Simulation summary

Task: estimate the DFT-r2SCAN result for ZrTa2O7 (space group C2).
Answer: volume per atom 14.0 Å^3/atom

Task: estimate the rVV10 result for Sn2O3 (space group C2/m).
Answer: volume per atom 16.1 Å^3/atom

Q: What does DFT-PBEsol give for Hf2FeSi (space group I-4m2)?
A: The volume per atom is 16.2 Å^3/atom.

Q: What does DFT-r2SCAN give for HoCuGe (space group P6_3mc)?
A: The volume per atom is 18.4 Å^3/atom.